* LiZrPtIn (F-43m): rSCAN unit cell volume (Z = 4) 275.5 Å³, volume per atom 17.22 Å³
* YInSe₃ (P2₁/m, #11): PET-OMAD-S (machine-learned potential) unit cell volume 285.1 Å³, number of atoms in the cell 10, volume per atom 28.51 Å³
* Ba₂LaCu₂TlO₇ (Pmm2, #25): DFT (PBEsol) unit cell volume 189.7 Å³, number of atoms in the cell 13
* BaSrRhNiO₆ (F4̄3m, #216): HSE06 hybrid DFT unit cell volume 494.7 Å³, number of formula units Z 4
* Hf₂Ta₅N₇ (C2/m, #12): DFT (PBE) unit cell volume (Z = 2) 309.5 Å³
* ScAlP (Cmme, #67): r²SCAN+rVV10 unit cell volume (156 atoms) 2778 Å³
* Li2AuGa (F-43m): DFT-LDA unit cell volume (Z = 4) 225.0 Å³
* scheelite LiGdF₄: r²SCAN0 unit cell volume (24 atoms) 293.8 Å³
* WCr (Pm3̄m, #221): PET-OMat-S (machine-learned potential) unit cell volume 27.76 Å³, number of formula units Z 1
* C5H4N2S2 (P21/m): MACE-MPA-0+D3(BJ) (machine-learned potential) unit cell volume 331.3 Å³, number of atoms in the cell 26, volume per atom 12.74 Å³
* Ag₂CuSiS₄ (I4̄, #82): HSE12s unit cell volume (Z = 2) 327.6 Å³
* La2P2SeS (Pnma): r2SCAN meta-GGA unit cell volume 582.6 Å³, number of atoms in the cell 24